Calculated properties

Q: What does r2SCAN+SOC give for TiTa2Si6 in C222?
A: The formation energy is -0.50 eV atom⁻¹.

Task: estimate the r2SCAN+rVV10 result for C6H8N6 in C2/c.
Answer: formation energy -0.01 eV atom⁻¹

Task: estimate the DFT (r2SCAN) result for La2Ti2O7 in Cmc21.
Answer: formation energy -3.63 eV atom⁻¹

Task: estimate the r2SCAN+rVV10 result for LaCu3Al2 in P6/mmm (remark: doubtful: it includes the strain energy of another functional's geometry).
Answer: formation energy -0.32 eV atom⁻¹